Compound; Space group; Case; Theory; Result
Ba2CrWO6; I4/mmm; at 600 K; r2SCAN+U; "frequency below which phonons contribute 50% of κL 74 1/cm; frequency below which phonons contribute 90% of κL 334 1/cm"
CaBi2O4; C2/m; at 600 K; r2SCAN+rVV10; "frequency below which phonons contribute 50% of κL 51 1/cm; frequency below which phonons contribute 90% of κL 256 1/cm"
Cu3Nb2O8; P-1; at 300 K; DFT (r2SCAN); "frequency below which phonons contribute 50% of κL 53 1/cm; frequency below which phonons contribute 90% of κL 234 1/cm"
Zn3Ga2Cr12S24; I-4m2; at 300 K; DFT (r2SCAN); "frequency below which phonons contribute 50% of κL 57 1/cm; frequency below which phonons contribute 90% of κL 96 1/cm"
MgNi2IrO6; R3; at 300 K; r2SCAN+U; "frequency below which phonons contribute 50% of κL 69 1/cm; frequency below which phonons contribute 90% of κL 125 1/cm"
Na2SnTeO6; P21/c; at 600 K; DFT (r2SCAN); "frequency below which phonons contribute 50% of κL 77 1/cm; frequency below which phonons contribute 90% of κL 287 1/cm"
NbS3-HP; P21/m; at 600 K; r2SCAN+rVV10; "frequency below which phonons contribute 50% of κL 57 1/cm; frequency below which phonons contribute 90% of κL 181 1/cm"
Mo3B2; P4/mbm; at 300 K; DFT (r2SCAN); "frequency below which phonons contribute 50% of κL 127 1/cm; frequency below which phonons contribute 90% of κL 191 1/cm"
δ-GaSe; P63mc; at 300 K; r2SCAN+rVV10; "frequency below which phonons contribute 50% of κL 53 1/cm; frequency below which phonons contribute 90% of κL 102 1/cm"
ZnBeS2; I-42d; at 300 K; DFT (r2SCAN); "frequency below which phonons contribute 50% of κL 55 1/cm; frequency below which phonons contribute 90% of κL 99 1/cm"
Zn3GaRhO6; R3m; at 300 K; DFT (r2SCAN); "frequency below which phonons contribute 50% of κL 88 1/cm; frequency below which phonons contribute 90% of κL 199 1/cm"
ZrVO4; C2/m; at 600 K; r2SCAN+U; "frequency below which phonons contribute 50% of κL 68 1/cm; frequency below which phonons contribute 90% of κL 396 1/cm"
ilmenite CdSnO3; R-3; at 600 K; DFT (r2SCAN); "frequency below which phonons contribute 50% of κL 52 1/cm; frequency below which phonons contribute 90% of κL 146 1/cm"
wolframite-type ScTaO4; P2/c; at 600 K; DFT (r2SCAN); "frequency below which phonons contribute 50% of κL 74 1/cm; frequency below which phonons contribute 90% of κL 305 1/cm"
Zn2SnTe4; P-42m; at 600 K; r2SCAN+rVV10; "frequency below which phonons contribute 50% of κL 34 1/cm; frequency below which phonons contribute 90% of κL 64 1/cm"
Zr5Ge4; P41212; at 600 K; DFT (r2SCAN); "frequency below which phonons contribute 50% of κL 59 1/cm; frequency below which phonons contribute 90% of κL 152 1/cm"
BiInTa2O8; P-1; at 600 K; DFT (r2SCAN); "frequency below which phonons contribute 50% of κL 56 1/cm; frequency below which phonons contribute 90% of κL 408 1/cm"
RbMnP; P4/nmm; at 300 K; r2SCAN+rVV10; "frequency below which phonons contribute 50% of κL 50 1/cm; frequency below which phonons contribute 90% of κL 120 1/cm"
wurtzite AlSb; P63mc; at 300 K; r2SCAN+rVV10; "frequency below which phonons contribute 50% of κL 58 1/cm; frequency below which phonons contribute 90% of κL 100 1/cm"
BaGa2B2O7; Cmcm; at 600 K; DFT (r2SCAN); "frequency below which phonons contribute 50% of κL 53 1/cm; frequency below which phonons contribute 90% of κL 253 1/cm"
AuSbTe; C2/c; at 600 K; r2SCAN+rVV10; "frequency below which phonons contribute 50% of κL 28 1/cm; frequency below which phonons contribute 90% of κL 54 1/cm"
CaH2P2O7; C2/c; at 300 K; DFT (r2SCAN); frequency below which phonons contribute 50% of κL 57 1/cm
skutterudite CoAs3; -; at 600 K; DFT (r2SCAN); "frequency below which phonons contribute 50% of κL 71 1/cm; frequency below which phonons contribute 90% of κL 176 1/cm"
Cs2UO4; I4/mmm; at 300 K; DFT (r2SCAN); "frequency below which phonons contribute 50% of κL 55 1/cm; frequency below which phonons contribute 90% of κL 329 1/cm"
ZnPdO3; R-3; at 600 K; DFT (r2SCAN); "frequency below which phonons contribute 50% of κL 66 1/cm; frequency below which phonons contribute 90% of κL 184 1/cm"
Sr2GaSbSe5; Cmc21; at 300 K; r2SCAN+rVV10; "frequency below which phonons contribute 50% of κL 35 1/cm; frequency below which phonons contribute 90% of κL 107 1/cm"
calcite-type FeBO3; R-3c; at 300 K; r2SCAN+U; "frequency below which phonons contribute 50% of κL 127 1/cm; frequency below which phonons contribute 90% of κL 267 1/cm"
Ag2Ni3F8; C2/m; at 300 K; r2SCAN+U; "frequency below which phonons contribute 50% of κL 40 1/cm; frequency below which phonons contribute 90% of κL 166 1/cm"
Y2Cu2O5; Pnma; at 300 K; DFT (r2SCAN); "frequency below which phonons contribute 50% of κL 48 1/cm; frequency below which phonons contribute 90% of κL 122 1/cm"
CaMn(CO3)2; R-3; at 600 K; r2SCAN+U; "frequency below which phonons contribute 50% of κL 77 1/cm; frequency below which phonons contribute 90% of κL 219 1/cm"
InSbSe; Cm; at 600 K; r2SCAN+rVV10; "frequency below which phonons contribute 50% of κL 31 1/cm; frequency below which phonons contribute 90% of κL 68 1/cm"
MgInGaSe4; I-4; at 600 K; r2SCAN+rVV10; "frequency below which phonons contribute 50% of κL 32 1/cm; frequency below which phonons contribute 90% of κL 64 1/cm"